HSE06 + spin-orbit coupling predicts that electron transport in Hf3SiO8 (space group No. 121) has a Seebeck coefficient S at T = 900 K and doping concentration 1e+18 cm⁻³ of -812 uV/K, a Seebeck coefficient S at T = 900 K and doping concentration 1e+19 cm⁻³ of -614 uV/K, a Seebeck coefficient S at T = 900 K and doping concentration 1e+20 cm⁻³ of -416 uV/K and a Seebeck coefficient S at T = 900 K and doping concentration 1e+21 cm⁻³ of -225 uV/K.

HSE06 + spin-orbit coupling gives holes in the valence band of ordered Ge0.5Si0.5O2 (space group No. 152) (remark: The holes are so heavy that they may hop rather than move in bands, which the calculation assumes) a Seebeck coefficient S at T = 900 K and doping concentration 1e+18 cm⁻³ of 877 uV/K, a Seebeck coefficient S at T = 900 K and doping concentration 1e+19 cm⁻³ of 679 uV/K, a Seebeck coefficient S at T = 900 K and doping concentration 1e+20 cm⁻³ of 481 uV/K and a Seebeck coefficient S at T = 900 K and doping concentration 1e+21 cm⁻³ of 283 uV/K.

r2SCAN + spin-orbit coupling gives electron transport in CdK4Br6 (space group No. 167) a Seebeck coefficient S at T = 900 K and doping concentration 1e+18 cm⁻³ of -539 uV/K, a Seebeck coefficient S at T = 900 K and doping concentration 1e+19 cm⁻³ of -342 uV/K and a Seebeck coefficient S at T = 900 K and doping concentration 1e+20 cm⁻³ of -159 uV/K.

HSE06 + spin-orbit coupling predicts that holes in the valence band of Ca3BN3 (space group No. 123) has a Seebeck coefficient S at T = 900 K and doping concentration 1e+18 cm⁻³ of 694 uV/K, a Seebeck coefficient S at T = 900 K and doping concentration 1e+19 cm⁻³ of 498 uV/K, a Seebeck coefficient S at T = 900 K and doping concentration 1e+20 cm⁻³ of 300 uV/K and a Seebeck coefficient S at T = 900 K and doping concentration 1e+21 cm⁻³ of 108 uV/K.

HSE06 + spin-orbit coupling predicts that holes in the valence band of Bi2GeTe4 (space group No. 166) has a Seebeck coefficient S at T = 900 K and doping concentration 1e+18 cm⁻³ of 64 uV/K, a Seebeck coefficient S at T = 900 K and doping concentration 1e+19 cm⁻³ of 112 uV/K, a Seebeck coefficient S at T = 900 K and doping concentration 1e+20 cm⁻³ of 229 uV/K and a Seebeck coefficient S at T = 900 K and doping concentration 1e+21 cm⁻³ of 113 uV/K.

HSE06 + spin-orbit coupling predicts that electrons in Bi2WO6 (space group Cmc21) has a Seebeck coefficient S at T = 900 K and doping concentration 1e+18 cm⁻³ of -643 uV/K, a Seebeck coefficient S at T = 900 K and doping concentration 1e+19 cm⁻³ of -445 uV/K, a Seebeck coefficient S at T = 900 K and doping concentration 1e+20 cm⁻³ of -249 uV/K and a Seebeck coefficient S at T = 900 K and doping concentration 1e+21 cm⁻³ of -86 uV/K.

HSE06 + spin-orbit coupling predicts that holes in the valence band of Sn2As2Te5 (space group No. 164) has a Seebeck coefficient S at T = 900 K and doping concentration 1e+18 cm⁻³ of 31 uV/K, a Seebeck coefficient S at T = 900 K and doping concentration 1e+19 cm⁻³ of 57 uV/K, a Seebeck coefficient S at T = 900 K and doping concentration 1e+20 cm⁻³ of 166 uV/K and a Seebeck coefficient S at T = 900 K and doping concentration 1e+21 cm⁻³ of 88 uV/K.

r2SCAN + spin-orbit coupling gives electron transport in Cs2SiS3 (space group No. 12) a Seebeck coefficient S at T = 900 K and doping concentration 1e+18 cm⁻³ of -686 uV/K, a Seebeck coefficient S at T = 900 K and doping concentration 1e+19 cm⁻³ of -487 uV/K, a Seebeck coefficient S at T = 900 K and doping concentration 1e+20 cm⁻³ of -290 uV/K and a Seebeck coefficient S at T = 900 K and doping concentration 1e+21 cm⁻³ of -102 uV/K.

HSE06 + spin-orbit coupling gives electron transport in tetragonal WO3 (space group No. 129) a Seebeck coefficient S at T = 900 K and doping concentration 1e+18 cm⁻³ of -605 uV/K, a Seebeck coefficient S at T = 900 K and doping concentration 1e+19 cm⁻³ of -407 uV/K, a Seebeck coefficient S at T = 900 K and doping concentration 1e+20 cm⁻³ of -210 uV/K and a Seebeck coefficient S at T = 900 K and doping concentration 1e+21 cm⁻³ of -45 uV/K.

HSE06 + spin-orbit coupling gives electron transport in Rh2ZnSe4 (space group No. 227) a Seebeck coefficient S at T = 900 K and doping concentration 1e+18 cm⁻³ of -656 uV/K, a Seebeck coefficient S at T = 900 K and doping concentration 1e+19 cm⁻³ of -485 uV/K, a Seebeck coefficient S at T = 900 K and doping concentration 1e+20 cm⁻³ of -294 uV/K and a Seebeck coefficient S at T = 900 K and doping concentration 1e+21 cm⁻³ of -139 uV/K.

r2SCAN + spin-orbit coupling gives electron transport in InSb3S6 (space group No. 11) a Seebeck coefficient S at T = 900 K and doping concentration 1e+18 cm⁻³ of -625 uV/K, a Seebeck coefficient S at T = 900 K and doping concentration 1e+19 cm⁻³ of -432 uV/K, a Seebeck coefficient S at T = 900 K and doping concentration 1e+20 cm⁻³ of -235 uV/K and a Seebeck coefficient S at T = 900 K and doping concentration 1e+21 cm⁻³ of -90 uV/K.

r2SCAN + spin-orbit coupling predicts that electron transport in AlZn2AsO6 (space group No. 15) has a Seebeck coefficient S at T = 900 K and doping concentration 1e+18 cm⁻³ of -491 uV/K, a Seebeck coefficient S at T = 900 K and doping concentration 1e+19 cm⁻³ of -296 uV/K and a Seebeck coefficient S at T = 900 K and doping concentration 1e+20 cm⁻³ of -124 uV/K.

r2SCAN + spin-orbit coupling gives electron transport in Be8Na6O11 (space group No. 2) a Seebeck coefficient S at T = 900 K and doping concentration 1e+18 cm⁻³ of -569 uV/K, a Seebeck coefficient S at T = 900 K and doping concentration 1e+19 cm⁻³ of -372 uV/K, a Seebeck coefficient S at T = 900 K and doping concentration 1e+20 cm⁻³ of -185 uV/K and a Seebeck coefficient S at T = 900 K and doping concentration 1e+21 cm⁻³ of -51 uV/K.

HSE06 + spin-orbit coupling gives electron transport in AuSr2N (space group No. 63) a Seebeck coefficient S at T = 900 K and doping concentration 1e+18 cm⁻³ of -33 uV/K, a Seebeck coefficient S at T = 900 K and doping concentration 1e+19 cm⁻³ of -37 uV/K, a Seebeck coefficient S at T = 900 K and doping concentration 1e+20 cm⁻³ of -72 uV/K and a Seebeck coefficient S at T = 900 K and doping concentration 1e+21 cm⁻³ of -45 uV/K.

r2SCAN + spin-orbit coupling predicts that holes in the valence band of Sc2GeTe4 (space group No. 12) (remark: The undoped crystal's own electrons and holes change the coefficient by 10 μV/K or more up to 10¹⁹ per cm³ at 600 K and up to 10²⁰ at 900 K, and the second set's often at heavier doping and lower temperature too. Those values, of which some even have their sign reversed, hang on the gap, and on giving electrons and holes the same relaxation time. r2SCAN usually makes a gap too narrow. HSE06 gives these bands a gap of 0.66 eV) has a Seebeck coefficient S at T = 900 K and doping concentration 1e+18 cm⁻³ of -67 uV/K, a Seebeck coefficient S at T = 900 K and doping concentration 1e+19 cm⁻³ of 33 uV/K, a Seebeck coefficient S at T = 900 K and doping concentration 1e+20 cm⁻³ of 238 uV/K and a Seebeck coefficient S at T = 900 K and doping concentration 1e+21 cm⁻³ of 108 uV/K.

r2SCAN + spin-orbit coupling gives holes in the valence band of NbBa2Li3N4 (space group No. 15) a Seebeck coefficient S at T = 900 K and doping concentration 1e+18 cm⁻³ of 831 uV/K, a Seebeck coefficient S at T = 900 K and doping concentration 1e+19 cm⁻³ of 633 uV/K, a Seebeck coefficient S at T = 900 K and doping concentration 1e+20 cm⁻³ of 434 uV/K and a Seebeck coefficient S at T = 900 K and doping concentration 1e+21 cm⁻³ of 236 uV/K.